InSi23 in Pm-3n was studied in DFT (r2SCAN), where its isochoric heat capacity (50 K) equals 70 J/(mol K), its isochoric heat capacity (100 K) equals 202 J/(mol K), its isochoric heat capacity (200 K) equals 398 J/(mol K), its isochoric heat capacity (298 K) equals 490 J/(mol K), its isochoric heat capacity (600 K) equals 569 J/(mol K) and its isochoric heat capacity (1000 K) equals 588 J/(mol K).